monoclinic ScNb$_{2}$O$_{6}$ (scandium niobium oxide) (P2$_{1}$/c), (010)-oriented surface
functional: r2SCAN
work function Φ: 4.4 eV

Fe4Ni3 (I4/mmm)
functional: r2SCAN
remark: doubtful: two programs disagree under PBEsol
degree of spin polarisation around E$_{F}$: -65.79 %

Rb3OF (C2/c)
functional: r²SCAN+rVV10
electric field gradient (EFG) V$_{zz}$ at oxygen nuclei: -1.36 ×10²¹ V/m²
η$_{Q}$(O): 0.74
magnitude of the O quadrupole coupling constant: 0.841 MHz
highest O NQR frequency: 0.232 MHz

orthorhombic BeMo$_{2}$O$_{4}$ (beryllium molybdenum oxide) (Pnma), (101)-oriented surface
functional: r²SCAN+U
specific surface energy: 1.9 J m⁻²

tetragonal Co-Ni-Pt compound CoNiPt$_{4}$ (P4/mmm)
functional: r2SCAN
magnitude of the spin contribution to the cobalt magnetic moment in the presence of SOC: 2.24 μ_B
magnitude of the spin contribution to the nickel magnetic moment in the presence of SOC: 1.05 μ_B
magnitude of the spin contribution to the platinum magnetic moment in the presence of SOC: 0.33 μ_B
net spin moment with SOC: 4.37 μB per formula unit

Ni(111) on TiO2-ended SrTiO3(001) (cubic perovskite structure)
functional: r²SCAN+rVV10 with HSE06 band edges
Schottky barrier Φ$_{n}$: 0.461 eV

trigonal SnCaTeO$_{6}$ (P312), positive charge carriers (holes)
functional: r²SCAN+SOC
remark: The holes are so heavy that they may hop rather than move in bands, which the calculation assumes
Seebeck coefficient S at T = 600 K and doping concentration 1e+18 cm⁻³: 840 uV/K
Seebeck coefficient S at T = 600 K and doping concentration 1e+19 cm⁻³: 642 uV/K
Seebeck coefficient S at T = 600 K and doping concentration 1e+20 cm⁻³: 444 uV/K
Seebeck coefficient S at T = 600 K and doping concentration 1e+21 cm⁻³: 249 uV/K

spinel MgY$_{2}$S$_{4}$ (Fd-3m), Ni$_{\mathrm{Mg}}$
functional: r²SCAN with HSE06 band edges
zero-phonon energy for electron capture at a centre of charge +1: 2.26 eV
lattice reorganization energy λ (e⁻ capture, initial q = +1): 0.53 eV
mean energy of the phonons coupled to electron capture by a center of charge +1: 35 meV
lower bound on the Huang–Rhys factor S for electron capture in charge state +1: 15.2
classical barrier for nonradiative electron capture in the +1 charge state: 1.43 eV
emission peak energy for radiative electron capture in charge state +1: 1.73 eV

rhombohedral K$_{4}$RhIr$_{3}$Se$_{8}$ (potassium rhodium iridium selenide) (R-3m), 193Ir Mössbauer spectrum
functional: r2SCAN
Ir isomer shift relative to Ir metal: -0.97 mm/s

orthorhombic MgSc$_{2}$Se$_{3}$ (magnesium scandium selenide) (Immm)
functional: r2SCAN
reflectivity at 450 nm: 12 %
reflectivity at 550 nm: 5 %
reflectivity at 633 nm: 37 %
reflectivity at 650 nm: 42 %

orthorhombic DyCoO$_{3}$ (dysprosium cobalt oxide) (Pnma)
functional: r²SCAN+U
E(VB) − E(VB−1): 0.00 eV

rhombohedral TiGaF$_{6}$ (titanium gallium fluoride) (R-3), Co$_{\mathrm{Ti}}$, 1 out of 4
functional: HSE06
density of states within about 0.4 eV of the Fermi energy: 0.131 states/eV per atom
degree of spin polarisation around E$_{F}$: 100 %
total spin magnetic moment of the cell: 5 μ_B
max. atomic spin moment m$_{s}$: 2.756 μ_B

triclinic Er$_{6}$CoBr$_{10}$ (erbium cobalt bromide) (P-1)
functional: r²SCAN+rVV10
remark: 4f levels left out
convex hull distance ΔE$_{hull}$: 0.0 meV per atom
density: 6.24 g cm⁻³
total mag. moment w/o 4f contribution: 1 μB per formula unit

monoclinic Ba-Sc-Bi compound Ba$_{3}$Sc$_{2}$Bi$_{4}$ (C2/m), v$_{\mathrm{Bi}}$ (q = 0) (6-fold site), cell size N$_{atoms}$ = 27
functional: r2SCAN
maximum host-atom displacement Δr$_{max}$: 0.373 Å

ZrPd2Au (I4/mmm)
functional: r2SCAN
interband ε$_{2}$ at 3 eV: 18
interband ε$_{2}$ at 5 eV: 10

ZnLu2O4 (Fd-3m)
functional: DD-RSH-CAM
theoretical VBM–CBM gap: 5.9 eV

monoclinic LaRhTiO$_{6}$ (lanthanum rhodium titanium oxide) (C2)
functional: r2SCAN
convex hull distance ΔE$_{hull}$: 92 meV per atom
cohesive energy E$_{c}$: 5.91 eV per atom
density: 5.51 g cm⁻³

monoclinic Sr-Mg-Bi compound Sr$_{2}$Mg$_{2}$Bi$_{3}$ (C2/m)
functional: r²SCAN+rVV10
theoretical VBM–CBM gap: 0.3 eV

orthorhombic Sr$_{2}$AlTiS$_{5}$ (strontium aluminum titanium sulfide) (Cmc2$_{1}$)
functional: r2SCAN
hole effective mass along the a axis: 4.8 m0

rhombohedral Rb$_{2}$SmInI$_{6}$ (rubidium samarium indium iodide) (R3)
functional: r²SCAN+rVV10 shifted to the HSE06 gap
zero-frequency electronic refractive index: 2.01
ion-clamped dielectric constant: 4.05
refractive index at a wavelength of 589 nm: 2.13
birefringence in the long-wavelength limit: 0.040
birefringence (λ = 589 nm): 0.045
ν$_{d}$: 9.8

tetragonal Ti-Fe-Ga compound Ti$_{3}$Fe$_{2}$Ga (P4/mmm)
functional: r2SCAN
magnetic moment: 0.0 Bohr magnetons per atom

orthorhombic ZrRhGe (zirconium rhodium germanide) (Pnma), (210)-oriented surface
functional: r2SCAN
specific surface energy: 1.8 J m⁻²

WSeS (P-3m1), at 300 K
functional: r²SCAN+rVV10
median heat-carrier speed in the least thermally conductive direction: 1.3 km/s
median lifetime of heat-carrying phonons along the direction of lowest thermal conductivity: 180 ps

CsNaNbCl6 (P-31c)
functional: r²SCAN+rVV10
m(Nb): 0.64 μ_B